Calculated properties

Compound  Space group  Case  Theory  Remark  Result
NaO4PPt  I4/mcm, no. 140  -  MACE-MPA-0+D3(BJ) (machine-learned potential)  -  Hill-averaged shear modulus GH 21.19 GPa; Young's modulus E in the Hill approximation 54.52 GPa; elastic tensor component C11 60.39 GPa; elastic tensor component C12 21.21 GPa; elastic tensor component C13 21.02 GPa; elastic tensor component C33 172.0 GPa
AsBFH4NO4  Cc, no. 9  -  r2SCAN and r2SCAN+rVV10  -  static dielectric constant κ 5.5
beta-platinum(II) iodide  P2_1/c, no. 14  -  r2SCAN+rVV10 shifted to the HSE06 gap  -  computed absorption threshold measured from the band-gap energy 0.06 eV; absorption threshold for vertical transitions at α = 10 μm⁻¹ 2.24 eV; absorption coefficient at 589 nm from direct transitions 1.9 per μm; η_max of an ideal 0.5 μm thick solar cell (direct transitions only) 20.9 %
PdBi2 on AlGaN2(0001)  -  -  r2SCAN with HSE06 band edges  this method failed its lab check  n-type barrier height 1.30 eV; p-type barrier height 2.88 eV
Cl9K3Mn2Tl  P-3m1, no. 164  -  DFT-HSE06  -  largest sphere-integrated Mn moment magnitude 4.36 μ_B; largest sphere-integrated Tl moment magnitude 0.24 μ_B
Ba5Ga6O14  Cmc2_1, no. 36  -  DFT-r2SCAN  -  per-atom electron population of the occupied O(2p) states 5.1; occupied O 2p band centre relative to the VBM -1.63 eV
C11H14ClNO2  P21  -  r2SCAN+rVV10  -  hole effective mass along b 1.9 m_0; m*h (∥ [101]) 28 m_0
Rh2O3(II)-type gallium oxide  -  T = 600 K  DFT-r2SCAN  -  lattice component of thermal conductivity (κl) 4.9 W/(m K); isotope-pure lattice thermal conductivity (LTC) 4.9 W/(m K); κ_lat (grain size 100 nm) 4.1 W/(m K); lattice contribution to the thermal diffusivity 1.2 mm²/s; volumetric heat capacity at constant volume 4.06 MJ/(m³ K); heat-capacity-weighted anharmonic linewidth-to-frequency ratio in percent 4.7
double perovskite La2MgO6Pt  -  T = 600 K  DFT-r2SCAN  -  κL ∥ a (within one 100 nm grain) 2.2 W/(m K); lattice contribution to the thermal conductivity along b within one grain of size 100 nm 2.0 W/(m K); κL along c in a single 100 nm grain 2.2 W/(m K)
As4Ba3Si2  C2/c, no. 15  interstitial H (H_i)  DD-RSH-CAM  -  charge-state transition level (+/-) referenced to the VBM 0.96 eV; charge-state transition level (+/-) under the CBM 0.47 eV
ordered In0.125Ga0.875As0.375Sb0.625  Pm, no. 6  neutral As-site vacancy (V_As) (site 2 of 3), 32-atom supercell, referenced to the pure elements  PET-OMat-S (machine-learned potential)  -  defect formation energy 2.23 eV
MoP2Si2Ta  P4mm, no. 99  -  AM05  -  volume 14.3 Å³ per atom
Y6GaS5  C2/m  -  DFT-r2SCAN  -  interband part of Im ε(ω) at a photon energy of 3 eV 5.6; interband part of Im ε(ω) at a photon energy of 5 eV 4.9
Ca2O8V3  C2/m, no. 12  -  r2SCAN+U  -  TC 37 K; TMF 79 K; θCW 78 K; magnon band width 74 meV; spin stiffness D 40 meV Å²; exchange stiffness coefficient 0.31 pJ/m
SrCuP2O7  P21/c  -  DFT-r2SCAN  -  maximum phonon frequency 1208 cm⁻¹; ωLO,max at Γ 1208 cm⁻¹; average phonon frequency ⟨ω⟩ 476 cm⁻¹; Debye temp. (from avg. phonon frequency) 913 K; largest gap in the phonon spectrum 160 cm⁻¹; vibrational zero-point energy 88.5 meV atom⁻¹
La2TeO6 (lanthanum orthotellurate)  P2_12_12_1, no. 19  -  DFT-r2SCAN  -  K0 116 GPa